{"formula": "YPd₂Zn", "sg": "P6₃/mmc", "xc": "PET-OMAD-S (machine-learned potential)", "bulk elastic modulus [GPa]": 107}
{"formula": "Rb₂P₃", "sg": "Fmmm", "xc": "r2SCAN+rVV10", "remark": "without LO-TO splitting", "highest optical phonon frequency at Γ [cm⁻¹]": 521}
{"formula": "Sn(100) (I4₁/amd)/Pd₂Ge(10-10) (P-62m) interface, fit 3", "xc": "r2SCAN+rVV10", "work per unit area to separate the interface into two free surfaces [J m-2]": 1.99, "shortest nearest-neighbor distance across the interface [Å]": 2.66, "contact potential across the interface [eV]": -0.658}
{"formula": "CdCoFeF₆", "sg": "P4₂nm", "xc": "r2SCAN+U", "Vzz at the Cd nucleus [×10²¹ V/m²]": 6.37, "asymmetry parameter of the electric field gradient at Cd": 0.39, "Vzz at the Co nucleus [×10²¹ V/m²]": -9.45, "asymmetry parameter of the electric field gradient at Co": 0.07, "Co quadrupolar coupling constant CQ (absolute value) [MHz]": 96.0, "highest nuclear quadrupole resonance frequency of cobalt [MHz]": 20.6}
{"formula": "Pt₇Ga₂Sn", "sg": "I4/mmm", "xc": "LDA (VWN)", "calculated bandgap [eV]": 0.00}
{"formula": "C5H5FBrN", "sg": "P21/m", "case": "at 6 GPa", "xc": "HSE06+D3", "effective mass of electrons [mₑ]": 1.26}
{"formula": "SrSnO₃ (strontium tin oxide)", "sg": "R-3", "xc": "r2SCAN shifted to the HSE06 gap", "E_onset (direct absorption, α = 1/μm) [eV]": 4.90, "calculated energy difference ΔE (absorption onset minus band gap) [eV]": 0.38, "E_onset (direct absorption, α = 10/μm) [eV]": 5.39, "direct-transition absorption coefficient α(589 nm) [per μm]": 0.00, "ideal solar cell efficiency for a 0.5 μm thick absorber with direct absorption only [%]": 0.0}
{"formula": "Mg4PdAg3", "sg": "P4/mmm", "xc": "r²SCAN", "bare Drude plasma energy [eV]": 7.75, "minimum unscreened plasma energy over polarizations [eV]": 6.98, "energy of the lowest-lying plasmon [eV]": 7.81, "localized surface plasmon resonance quality factor −ε1/ε2 at 633 nm": 1.1, "solar energy absorption of an opaque layer [%]": 17, "luminous transmittance of a 10 nm thick film [%]": 31}
{"formula": "Ba₃CeZrS₆", "sg": "R-3c", "case": "evaluated at temperature T = 300 K", "xc": "r2SCAN+rVV10", "κL along a in a single 100 nm grain [W/m-K]": 1.1, "intragrain lattice thermal conductivity along b for a grain size of 100 nm [W/m-K]": 1.1, "κL along c in a single 100 nm grain [W/m-K]": 1.8}
{"formula": "NaPbVCl₆", "sg": "P312", "xc": "r2SCAN+U+rVV10", "modulus of the V atomic spin moment with SO coupling [μ_B]": 1.75}
{"formula": "Sc₅O₇", "sg": "P-1", "case": "(1-11) surface", "xc": "r²SCAN", "surface formation energy [J m-2]": 1.09}
{"formula": "Bi₂TeI", "sg": "R-3m", "xc": "r2SCAN+rVV10", "energy above the convex hull [meV per atom]": 20, "cohesive energy of the solid [eV/atom]": 2.55, "ρ_calc [g/cm³]": 7.32, "E_form (SOC) [eV/atom]": -0.247}
{"formula": "C2H2F3KO4S", "sg": "P21/c", "xc": "r2SCAN+rVV10", "ρ_calc [g/cm³]": 2.11}
{"formula": "EuIrAl₄Si₂", "sg": "P4/mmm", "case": "Rh(Ir) defect, substitution level 1/4", "xc": "GGA-PBEsol", "DOS near EF (about ±0.4 eV) [states/eV per atom]": 0.557, "spin polarization around the Fermi energy [%]": 54.32, "net spin magnetic moment per cell [μ_B]": 27.08, "maximum spin magnetic moment on a single atom [μ_B]": 6.732}
{"formula": "La₈Ir₄Pd", "sg": "C2/m", "xc": "r²SCAN", "net spin moment μS from a spin-orbit calculation [μB per formula unit]": 0.24}
{"formula": "WCrIr₆", "sg": "P-6m2", "xc": "r²SCAN", "volume-specific absorption cross-section σ_abs/V of a small sphere in H₂O (400–700 nm) [μm²/μm³]": 6.6, "volume-specific absorption cross-section σ_abs/V of a small sphere in H₂O (700–1350 nm) [μm²/μm³]": 3.7}
{"formula": "Li₂CaThS₄", "sg": "P2/m", "xc": "r²SCAN", "Th quadrupolar coupling constant CQ (absolute value) [MHz]": 1119, "highest nuclear quadrupole resonance frequency of thorium [MHz]": 296}
{"formula": "MgBe2Cl6", "sg": "Pbcn", "case": "temperature: 300", "xc": "r²SCAN", "r2SCAN BTE lattice thermal conductivity along c at 300 K [W/m-K]": 1.17}
{"formula": "Mg₆RhSn₂", "sg": "P-62m", "xc": "r²SCAN", "hyperbolic window width [eV]": 0.02, "interband ε2 averaged over 800–2500 nm": 26}
{"formula": "CaMgZn₂In", "sg": "I-4m2", "case": "at the lattice parameters of CaMgZn₂Al", "xc": "HSE03", "DOS near EF (about ±0.2 eV) [states/eV per atom]": 0.407}
{"formula": "N₂S₄O₂", "sg": "P-1", "xc": "r2SCAN+rVV10", "heat of formation [eV/atom]": -0.11}
{"formula": "Sn₂PtSe₆", "sg": "C2/m", "case": "ε_biax = -1% in the (001) plane", "xc": "r2SCAN+rVV10", "longest Sn–neighbour distance in the first coordination sphere [Å]": 2.718, "εzz (z normal to the (001) plane) [%]": 0.919}
{"formula": "Pr₄NS₃Cl₃", "sg": "P6₃mc", "case": "evaluated at temperature T = 300 K", "xc": "r²SCAN", "lattice thermal conductivity κL [W/m-K]": 0.64, "kL (no isotope scattering) [W/m-K]": 0.64, "lattice thermal conductivity at a grain size of 100 nm [W/m-K]": 0.56, "lattice component of thermal diffusivity [mm²/s]": 0.40, "isochoric heat capacity Cv [MJ/(m³ K)]": 1.58, "anharmonic linewidth/frequency (heat-capacity-weighted, %)": 6.3}
{"formula": "orthorhombic chromium monoboride", "lab value": "band gap 0 eV (orthorhombic, Bf type, metallic, no gap)", "xc": "r²SCAN", "calculated bandgap [eV]": 0.00}